Crystal	Symmetry	Case	Method	Remark	Result
TiMn2Ga	Fm-3m, No. 225	-	GGA-PBEsol	doubtful	lowest zone-center optical phonon frequency (negative if imaginary) 215.3 cm-1
IrPt2Pd	P4/mmm, No. 123	on the lattice of CoPt2Pd	PET-OMat-S (machine-learned potential)	-	lowest zone-center optical phonon frequency (negative if imaginary) 95.40 cm-1
Ca3Sn2PbTe6	C2/m, No. 12	-	HSE	-	lowest zone-center optical phonon frequency (negative if imaginary) -33.53 cm-1
PbBiO2Br	I4mm, No. 107	-	r²SCAN	-	lowest zone-center optical phonon frequency (negative if imaginary) 67.50 cm-1; direction-averaged lattice contribution to the thermal conductivity at room temperature 4.093 W/m·K; lattice contribution to the thermal conductivity normal to the c axis at room temperature 5.700 W/m·K; lattice thermal conductivity κ_L along c at room temperature 0.878 W/m·K; orientation-averaged phonon thermal conductivity at room temperature for isotopically pure material 4.106 W/m·K
Li2MgHgF6	R3, No. 146	+3% uniaxial strain along [0001], other dimensions held	GGA-PBEsol	-	lowest zone-center optical phonon frequency (negative if imaginary) 96.00 cm-1; orientationally averaged electronic relative permittivity ε_r,∞ 2.523; direction-averaged n(0) 1.588; refractive index difference n_e − n_o -0.007
CsRb3Te2	P-4m2, No. 115	-	HSEsol	-	lowest zone-center optical phonon frequency (negative if imaginary) 43.80 cm-1
SbSeBr	P21/m	-	r²SCAN+D3(BJ)	-	lowest zone-center optical phonon frequency (negative if imaginary) 43.31 cm-1
La2O3	R-3c	-	r²SCAN	-	lowest zone-center optical phonon frequency (negative if imaginary) 111.2 cm-1; direction-averaged lattice contribution to the thermal conductivity at room temperature 5.419 W/m·K; lattice contribution to the thermal conductivity normal to the c axis at room temperature 5.793 W/m·K; lattice thermal conductivity κ_L along c at room temperature 4.669 W/m·K; orientation-averaged phonon thermal conductivity at room temperature for isotopically pure material 5.419 W/m·K
AlFeO3	Amm2, No. 38	-	HSE	not the ground state; doubtful	lowest zone-center optical phonon frequency (negative if imaginary) 220.2 cm-1
VMnGa	I4mm	+1.5% uniaxial strain along [001]	HSE	-	lowest zone-center optical phonon frequency (negative if imaginary) 192.9 cm-1
Zn2C	P-3m1, No. 164	-	GGA-PBEsol	-	lowest zone-center optical phonon frequency (negative if imaginary) 159.6 cm-1
Ti2Pd2GeSi	R3m	-	HSE	-	lowest zone-center optical phonon frequency (negative if imaginary) 66.71 cm-1
In2CS	P-4m2	-	r²SCAN	-	lowest zone-center optical phonon frequency (negative if imaginary) 100.1 cm-1; direction-averaged lattice contribution to the thermal conductivity at room temperature 30.00 W/m·K; lattice contribution to the thermal conductivity normal to the c axis at room temperature 33.31 W/m·K; lattice thermal conductivity κ_L along c at room temperature 23.39 W/m·K; orientation-averaged phonon thermal conductivity at room temperature for isotopically pure material 30.22 W/m·K
Be2SSe	I-42d	-	r²SCAN	-	lowest zone-center optical phonon frequency (negative if imaginary) 166.2 cm-1; direction-averaged lattice contribution to the thermal conductivity at room temperature 55.87 W/m·K; lattice contribution to the thermal conductivity normal to the c axis at room temperature 54.35 W/m·K; lattice thermal conductivity κ_L along c at room temperature 58.89 W/m·K; orientation-averaged phonon thermal conductivity at room temperature for isotopically pure material 66.96 W/m·K
Rb2LiBi	Cmcm, No. 63	-1% biaxial strain in the (001) plane	r²SCAN	-	lowest zone-center optical phonon frequency (negative if imaginary) 38.84 cm-1
Ba2Au2CoO2Se2	I4/mmm, No. 139	on the lattice of Ba2Ag2CoO2Se2	GGA-PBEsol	-	lowest zone-center optical phonon frequency (negative if imaginary) -52.69 cm-1
AuAl	P-6m2	-	r²SCAN	-	lowest zone-center optical phonon frequency (negative if imaginary) 180.2 cm-1
Ag2Ni5	I4/mmm, No. 139	-	EAM (force field)	-	lowest zone-center optical phonon frequency (negative if imaginary) 65.12 cm-1
Si2S3	R-3m	on the lattice of Ge2S3	rVV10	-	lowest zone-center optical phonon frequency (negative if imaginary) -87.15 cm-1
C15 ZrMo2	-	-	EAM (force field)	-	lowest zone-center optical phonon frequency (negative if imaginary) 124.5 cm-1
La3Hg3Bi4	I-43d	-	MACE-MPA-0 (machine-learned potential)	-	lowest zone-center optical phonon frequency (negative if imaginary) 16.31 cm-1
TaAu6Al	P4/mmm, No. 123	on the lattice of TaPt6Al	HSE	-	lowest zone-center optical phonon frequency (negative if imaginary) 70.10 cm-1
BaB2PbO6	R-3, No. 148	+3% biaxial strain in the (10-10) plane	r²SCAN	-	lowest zone-center optical phonon frequency (negative if imaginary) 70.59 cm-1; orientationally averaged electronic relative permittivity ε_r,∞ 3.591; direction-averaged n(0) 1.895
La3CuN	P4/mmm, No. 123	-	PET-OMat-S (machine-learned potential)	-	lowest zone-center optical phonon frequency (negative if imaginary) 75.07 cm-1